DFT results

## Ca8Pd2Sn (C2/m)
DFT (r2SCAN) results
stiffness coefficient c46: 0.2 GPa

## CuCoIrS₄ (Imma)
DFT (r2SCAN) results
stiffness coefficient c11: 175 GPa
stiffness coefficient c12: 91.2 GPa
stiffness coefficient c13: 92.7 GPa
stiffness coefficient c22: 204 GPa
stiffness coefficient c23: 90.8 GPa
stiffness coefficient c33: 190 GPa

## Ca₂Ni₃IrGe₄ (P4̄m2)
DFT (r2SCAN) results
stiffness coefficient c11: 185 GPa
stiffness coefficient c12: 64.3 GPa
stiffness coefficient c13: 93.5 GPa
stiffness coefficient c33: 188 GPa
stiffness coefficient c44: 66.4 GPa
stiffness coefficient c66: 57.2 GPa

## Co4PdGa5 (P4/mmm)
DFT (r2SCAN) results
stiffness coefficient c11: 238 GPa
stiffness coefficient c12: 143 GPa
stiffness coefficient c13: 145 GPa
stiffness coefficient c33: 263 GPa
stiffness coefficient c44: 98.5 GPa
stiffness coefficient c66: 106 GPa

## C₈H₂₄F₆N₇NiP (P1̄)
r²SCAN+rVV10 results
stiffness coefficient c45: -1.3 GPa
stiffness coefficient c46: -1.8 GPa
stiffness coefficient c56: 0.0 GPa

## Sc₃PtGa₂AlGe₂ (Amm2)
DFT (r2SCAN) results
stiffness coefficient c44: 48.4 GPa
stiffness coefficient c55: 87.8 GPa
stiffness coefficient c66: 78.0 GPa

## AgFe(SeO3)2 (Pna21)
r²SCAN+U and HSE06 results
stiffness coefficient c44: 26.6 GPa
stiffness coefficient c55: 38.9 GPa
stiffness coefficient c66: 16.3 GPa

## SrAg4 (I4/mmm)
DFT (r2SCAN) results
stiffness coefficient c11: 62.7 GPa
stiffness coefficient c12: 47.8 GPa
stiffness coefficient c13: 58.2 GPa
stiffness coefficient c33: 87.4 GPa
stiffness coefficient c44: 16.1 GPa
stiffness coefficient c66: 17.4 GPa

## AgMnO₂ (C2/m)
r²SCAN+U results
stiffness coefficient c44: 15.8 GPa
stiffness coefficient c55: 8.2 GPa
stiffness coefficient c66: 45.7 GPa
stiffness coefficient c15: 3.0 GPa
stiffness coefficient c25: 2.8 GPa
stiffness coefficient c35: 9.3 GPa

## Zn₅Al₃ (Cmmm)
DFT (r2SCAN) results
stiffness coefficient c11: 172 GPa
stiffness coefficient c12: 45.6 GPa
stiffness coefficient c13: 43.9 GPa
stiffness coefficient c22: 175 GPa
stiffness coefficient c23: 46.3 GPa
stiffness coefficient c33: 177 GPa

## AgTi₄S₈ (R3̄m)
DFT (r2SCAN) results
stiffness coefficient c11: 139 GPa
stiffness coefficient c12: 34.8 GPa
stiffness coefficient c13: 19.5 GPa
stiffness coefficient c33: 45.0 GPa
stiffness coefficient c44: 2.2 GPa
stiffness coefficient c14: -1.3 GPa

## dravite tourmaline NaMg₃Al₆Si₆O₁₈(BO₃)₃(OH)₄
DFT (r2SCAN) results
stiffness coefficient c11: 317 GPa
stiffness coefficient c12: 107 GPa
stiffness coefficient c13: 49.2 GPa
stiffness coefficient c33: 176 GPa
stiffness coefficient c44: 60.8 GPa
stiffness coefficient c14: -11.8 GPa

## Ag₃Zn₂In (Pmmn)
DFT (r2SCAN) results
stiffness coefficient c44: 31.0 GPa
stiffness coefficient c55: 30.7 GPa
stiffness coefficient c66: 36.0 GPa

## YPt₆Cu (P4/mmm)
DFT (r2SCAN) results
stiffness coefficient c11: 269 GPa
stiffness coefficient c12: 179 GPa
stiffness coefficient c13: 176 GPa
stiffness coefficient c33: 279 GPa
stiffness coefficient c44: 90.1 GPa
stiffness coefficient c66: 79.6 GPa

## Ba₆Ag₅Sn (Immm)
DFT (r2SCAN) results
stiffness coefficient c44: 14.7 GPa
stiffness coefficient c55: 9.2 GPa
stiffness coefficient c66: 13.9 GPa

## Sc₈O₃N₅ (R3̄m)
DFT (r2SCAN) results
stiffness coefficient c11: 412 GPa
stiffness coefficient c12: 102 GPa
stiffness coefficient c13: 104 GPa
stiffness coefficient c33: 399 GPa
stiffness coefficient c44: 153 GPa
stiffness coefficient c14: -2.4 GPa

## BaIr₂Si₂ (P2₁/c)
DFT (r2SCAN) results
stiffness coefficient c46: -2.5 GPa

## MnRu2As (Fm-3m)
DFT (r2SCAN) results
stiffness coefficient c11: 353 GPa
stiffness coefficient c12: 160 GPa
stiffness coefficient c44: 92.2 GPa

## BaAg₂Zn₃ (P6/mmm)
DFT (r2SCAN) results
stiffness coefficient c11: 77.9 GPa
stiffness coefficient c12: 41.2 GPa
stiffness coefficient c13: 50.1 GPa
stiffness coefficient c33: 94.8 GPa
stiffness coefficient c44: 26.9 GPa

## K₃MoO(SH)S₃ (Pmn2₁)
r²SCAN+rVV10 and r²SCAN results
stiffness coefficient c44: 10.5 GPa
stiffness coefficient c55: 13.4 GPa
stiffness coefficient c66: 11.5 GPa

## Ta₄Cr (I4/m)
DFT (r2SCAN) results
stiffness coefficient c11: 294 GPa
stiffness coefficient c12: 172 GPa
stiffness coefficient c13: 164 GPa
stiffness coefficient c33: 302 GPa
stiffness coefficient c44: 52.1 GPa
stiffness coefficient c66: 61.3 GPa

## Ca2YRuO6 (Pc)
DFT (r2SCAN) results
stiffness coefficient c11: 231 GPa
stiffness coefficient c12: 119 GPa
stiffness coefficient c13: 87.0 GPa
stiffness coefficient c22: 272 GPa
stiffness coefficient c23: 91.8 GPa
stiffness coefficient c33: 215 GPa

## GaTaO₄ (Cmmm)
DFT (r2SCAN) results
stiffness coefficient c11: 594 GPa
stiffness coefficient c12: 36.2 GPa
stiffness coefficient c13: 116 GPa
stiffness coefficient c22: 298 GPa
stiffness coefficient c23: 172 GPa
stiffness coefficient c33: 537 GPa

## HfSe₅ (Cmcm)
r²SCAN+rVV10 results
stiffness coefficient c44: 2.2 GPa
stiffness coefficient c55: 41.9 GPa
stiffness coefficient c66: 6.5 GPa

## Ba2MnZrS5 (Cmc21)
r²SCAN+rVV10 results
stiffness coefficient c44: 22.9 GPa
stiffness coefficient c55: 34.4 GPa
stiffness coefficient c66: 32.7 GPa

## SrPbCdO₂Br₂ (Cm)
DFT (r2SCAN) results
stiffness coefficient c11: 86.3 GPa
stiffness coefficient c12: 30.1 GPa
stiffness coefficient c13: 24.9 GPa
stiffness coefficient c22: 68.2 GPa
stiffness coefficient c23: 26.1 GPa
stiffness coefficient c33: 53.4 GPa

## Ti₄Mo₂C₃P₃ (C2/c)
DFT (r2SCAN) results
stiffness coefficient c11: 367 GPa
stiffness coefficient c12: 114 GPa
stiffness coefficient c13: 149 GPa
stiffness coefficient c22: 363 GPa
stiffness coefficient c23: 150 GPa
stiffness coefficient c33: 387 GPa

## HfRhSn (P6̄2m)
DFT (r2SCAN) results
stiffness coefficient c11: 251 GPa
stiffness coefficient c12: 129 GPa
stiffness coefficient c13: 138 GPa
stiffness coefficient c33: 176 GPa
stiffness coefficient c44: 85.6 GPa

## C₂₃H₂₈NO₃P (P1)
r²SCAN+rVV10 results
stiffness coefficient c24: -3.9 GPa
stiffness coefficient c25: -0.6 GPa
stiffness coefficient c26: 0.3 GPa
stiffness coefficient c34: 4.6 GPa
stiffness coefficient c35: -0.9 GPa
stiffness coefficient c36: 0.5 GPa

## CaYMg₂Au₄ (P4/mmm)
DFT (r2SCAN) results
stiffness coefficient c11: 96.4 GPa
stiffness coefficient c12: 71.1 GPa
stiffness coefficient c13: 62.5 GPa
stiffness coefficient c33: 101 GPa
stiffness coefficient c44: 12.3 GPa
stiffness coefficient c66: 21.2 GPa

## Sc₆C₂AsS₃ (C2/m)
DFT (r2SCAN) results
stiffness coefficient c11: 213 GPa
stiffness coefficient c12: 48.5 GPa
stiffness coefficient c13: 64.2 GPa
stiffness coefficient c22: 232 GPa
stiffness coefficient c23: 71.4 GPa
stiffness coefficient c33: 210 GPa

## chalcopyrite BeGeN₂
DFT (r2SCAN) results
stiffness coefficient c11: 337 GPa
stiffness coefficient c12: 141 GPa
stiffness coefficient c13: 141 GPa
stiffness coefficient c33: 361 GPa
stiffness coefficient c44: 207 GPa
stiffness coefficient c66: 204 GPa